BiGeF5 in P1 was studied in r2SCAN, where its electron Frohlich coupling equals 6.09, its hole Frohlich coupling equals 9.69 and its mean longitudinal polar phonon equals 45 meV.

Rb2Al2Si3O10 in Fdd2 was studied in r2SCAN, where its electron Frohlich coupling equals 5.17, its electron polaron binding equals 177 meV, its electron polaron mass equals 2.0 m_e, its hole Frohlich coupling equals 13.9 and its mean longitudinal polar phonon equals 32 meV.

Within r2SCAN, ordered ZnSe0.8S0.2 in P3m1 is found to have an electron Frohlich coupling of 0.424, an electron polaron binding of 14 meV, an electron polaron mass of 0.16 m_e, a hole Frohlich coupling of 1.25 and a hole polaron binding of 42 meV.

Ti3Ni4Sb4 in I-42m was studied in r2SCAN, where its electron Frohlich coupling equals 0.244, its electron polaron binding equals 8.5 meV, its electron polaron mass equals 1.4 m_e, its hole Frohlich coupling equals 0.212, its hole polaron binding equals 7.4 meV and its hole polaron mass equals 0.93 m_e.

Within r2SCAN, AgBi2SbO6 in R3 is found to have an electron Frohlich coupling of 3.16, an electron polaron binding of 168 meV, an electron polaron mass of 3.1 m_e, a hole Frohlich coupling of 5.25, a hole polaron binding of 288 meV and a mean longitudinal polar phonon of 51 meV.

Within r2SCAN, cubic double perovskite Ba2ZnWO6 is found to have an electron Frohlich coupling of 3.58, an electron polaron binding of 241 meV, an electron polaron mass of 3.7 m_e, a hole Frohlich coupling of 3.07, a hole polaron binding of 205 meV and a mean longitudinal polar phonon of 64 meV.

Within r2SCAN, TiSn3O8 in Immm is found to have an electron Frohlich coupling of 2.66, an electron polaron binding of 211 meV, an electron polaron mass of 2.3 m_e, a hole Frohlich coupling of 2.82, a hole polaron binding of 226 meV and a hole polaron mass of 2.9 m_e.

Within r²SCAN+rVV10 and r²SCAN, Sr2Ca2Bi2S in I4/mmm is found to have an electron Frohlich coupling of 1.05, an electron polaron binding of 18 meV, an electron polaron mass of 0.33 m_e, a hole Frohlich coupling of 1.56, a hole polaron binding of 26 meV and a hole polaron mass of 0.62 m_e.

Within r2SCAN, SrTaAsO6 in P312 is found to have an electron Frohlich coupling of 2.74, an electron polaron binding of 170 meV, an electron polaron mass of 1.2 m_e, a hole Frohlich coupling of 8.57 and a mean longitudinal polar phonon of 62 meV.

Ca3AlAs3 in Pnma was studied in r2SCAN, where its electron Frohlich coupling equals 0.871, its electron polaron binding equals 25 meV, its electron polaron mass equals 0.44 m_e, its hole Frohlich coupling equals 0.939 and its hole polaron binding equals 27 meV.

Within r2SCAN, Mg2SiSe4 in Pnma is found to have an electron Frohlich coupling of 1.13, an electron polaron binding of 43 meV, an electron polaron mass of 0.56 m_e, a hole Frohlich coupling of 1.51, a hole polaron binding of 57 meV and a hole polaron mass of 1.1 m_e.

ZnIn2SnP4 in I-42m was studied in r2SCAN, where its electron Frohlich coupling equals 0.112, its electron polaron binding equals 4.6 meV, its electron polaron mass equals 0.092 m_e, its hole Frohlich coupling equals 0.249, its hole polaron binding equals 10 meV and its mean longitudinal polar phonon equals 41 meV.

Within r2SCAN, Ag2Nb4O11 in Cc is found to have an electron Frohlich coupling of 3.78, an electron polaron binding of 261 meV and a mean longitudinal polar phonon of 66 meV.

KTeF5 in Pbcm was studied in r2SCAN, where its electron Frohlich coupling equals 4.65, its electron polaron binding equals 207 meV, its electron polaron mass equals 3.3 m_e, its hole Frohlich coupling equals 8.63 and its mean longitudinal polar phonon equals 42 meV.

LaV3O9 in P21/m was studied in r2SCAN, where its electron Frohlich coupling equals 4.91, its electron polaron binding equals 291 meV, its hole Frohlich coupling equals 6.96 and its mean longitudinal polar phonon equals 57 meV.

Within r2SCAN, AgSiP in R3m is found to have an electron Frohlich coupling of 0.043, an electron polaron binding of 1.3 meV, an electron polaron mass of 0.18 m_e, a hole Frohlich coupling of 0.085, a hole polaron binding of 2.5 meV and a hole polaron mass of 0.37 m_e.

Within r²SCAN+rVV10 and r²SCAN, NaNdSe2 in R-3m is found to have an electron Frohlich coupling of 1.75, an electron polaron binding of 47 meV, an electron polaron mass of 0.68 m_e and a mean longitudinal polar phonon of 26 meV.

LiGa(NH2)4 in P21 was studied in r²SCAN+rVV10 and r²SCAN, where its electron Frohlich coupling equals 1.63, its electron polaron binding equals 95 meV, its electron polaron mass equals 0.62 m_e, its hole Frohlich coupling equals 3.93, its hole polaron binding equals 236 meV and its mean longitudinal polar phonon equals 57 meV.

Cs2LiNbS4 in P-1 was studied in r²SCAN+rVV10 and r²SCAN, where its electron Frohlich coupling equals 4.91, its electron polaron binding equals 110 meV, its hole Frohlich coupling equals 4.41, its hole polaron binding equals 101 meV and its mean longitudinal polar phonon equals 21 meV.

Rb2Te5 in C2/m was studied in r²SCAN+rVV10 and r²SCAN, where its electron Frohlich coupling equals 0.793, its electron polaron binding equals 11 meV, its electron polaron mass equals 0.24 m_e, its hole Frohlich coupling equals 0.698, its hole polaron binding equals 9.6 meV and its hole polaron mass equals 0.39 m_e.

Within r2SCAN, otavite (CdCO3) in R-3c is found to have an electron Frohlich coupling of 3.53, an electron polaron binding of 152 meV, an electron polaron mass of 1.4 m_e, a hole Frohlich coupling of 6.30 and a mean longitudinal polar phonon of 43 meV.

Within r²SCAN+rVV10 and r²SCAN, Ba2MgAsP in Cmc21 is found to have an electron Frohlich coupling of 1.03, an electron polaron binding of 29 meV, an electron polaron mass of 0.55 m_e, a hole Frohlich coupling of 1.18, a hole polaron binding of 33 meV and a hole polaron mass of 0.75 m_e.

Within r2SCAN, tetragonal YOF in P4/nmm is found to have an electron Frohlich coupling of 2.67, an electron polaron binding of 171 meV, an electron polaron mass of 0.95 m_e, a hole Frohlich coupling of 5.63 and a mean longitudinal polar phonon of 62 meV.

Within r2SCAN, KSi2BO6 in P212121 is found to have an electron Frohlich coupling of 2.58, an electron polaron binding of 185 meV, an electron polaron mass of 0.88 m_e, a hole Frohlich coupling of 15.8 and a mean longitudinal polar phonon of 69 meV.